Computed values

According to r2SCAN+U, Ni2 O7 Y2 (Fd3̄m, no. 227) (T = 300 K) has a 50% thermal conductivity accumulation frequency at 100 nm grain size of 106 cm-1 and a 90% thermal conductivity accumulation frequency at 100 nm grain size of 332 cm-1.
According to DFT-r2SCAN, Nb1 O7 Y3 (C222₁, no. 20) (T = 300 K) has a 50% thermal conductivity accumulation frequency at 100 nm grain size of 79 cm-1 and a 90% thermal conductivity accumulation frequency at 100 nm grain size of 306 cm-1.
At the DFT-r2SCAN level, Ba2 O5 Sc2 (Pbam, no. 55) (T = 600 K) shows a 50% thermal conductivity accumulation frequency at 100 nm grain size of 74 cm-1 and a 90% thermal conductivity accumulation frequency at 100 nm grain size of 365 cm-1.
According to DFT-r2SCAN, O9 Si3 Sr1 Ti1 (P6̄c2, no. 188) (T = 300 K) has a 50% thermal conductivity accumulation frequency at 100 nm grain size of 114 cm-1 and a 90% thermal conductivity accumulation frequency at 100 nm grain size of 391 cm-1.